Simulation summary

HSE06+D3 run on monoclinic InTe (indium telluride) (#8) finished: cell volume = 291.1 Å³, number of formula units Z = 4
DFT (PBEsol) run on Na3AgO3 (P42/mnm) finished: cell volume (28 atoms) = 402.2 Å³
PET-OMat-S (machine-learned potential) run on trigonal As6Ga2InSb3 (#156) finished: cell volume (12 atoms) = 364.9 Å³, volume per atom = 30.41 Å³
vdW-DF2 run on triclinic In2AlGaSe6 (indium aluminum gallium selenide) (#1) finished: cell volume (10 atoms) = 307.2 Å³, volume per atom = 30.72 Å³
r2SCAN+U+rVV10 run on orthorhombic NiZrSnO6 (nickel zirconium tin oxide) (#29) finished: cell volume (Z = 4) = 383.0 Å³
DFT (r2SCAN) run on rhombohedral LiMoN2 (lithium molybdenum nitride) (#160) finished: cell volume (hexagonal axes, Z = 3) = 115.9 Å³
DFT (PBEsol) run on Sr2HfPbO6 (C2/m) finished: cell volume = 280.9 Å³, number of formula units Z = 2, volume per atom = 14.04 Å³
hybrid DFT (HSE06) run on tetragonal intermetallic Pt3Al (#140) finished: cell volume = 234.0 Å³, number of atoms in the cell = 16
DFT (PBE) run on trigonal BrCu2Sb (#156) finished: cell volume (Z = 1) = 94.50 Å³, volume per atom = 23.62 Å³
DFT (r2SCAN) run on cubic AsLa32N31 (#221) finished: cell volume (64 atoms) = 1215 Å³
MACE-MPA-0 (machine-learned potential) run on Zr4MoPd (P4/mmm) finished: cell volume = 120.9 Å³, number of atoms in the cell = 6
hybrid DFT (HSE06) run on ZnY2GeN4 (I-42m) finished: cell volume = 235.4 Å³, number of formula units Z = 2